Simulation summary

Sr₂MoO₅ (P2₁2₁2₁, #19) | r²SCAN | cell volume V 483.8 Å³ | number of atoms in the cell 32 | volume per atom 15.12 Å³
Fe₃Ni (P4/mmm, #123) | GGA-PBEsol | unit cell volume (Z = 1) 44.21 Å³
HfN (hafnium mononitride) (P6̄m2, #187) | PW91 | unit cell volume (Z = 1) 24.16 Å³
ScAu4 (I4/m) | HSE | conventional cell volume (10 atoms) 177.3 Å³
Ti₄CoNi₇ (P2/m, #10) | r²SCAN | unit cell volume (12 atoms) 146.1 Å³
fluorite thoria | PET-OMat (a learned potential that was trained on PBE), at its own relaxed structure and not DFT's | unit-cell volume 177.4 Å³ | number of formula units Z 4
BAlN₂ (P4̄m2, #115) | GGA-PBEsol | unit-cell volume (Z = 1) 32.34 Å³
YB (R3̄m, #166) | r²SCAN+D4 | unit cell volume (hexagonal axes, 12 atoms) 204.7 Å³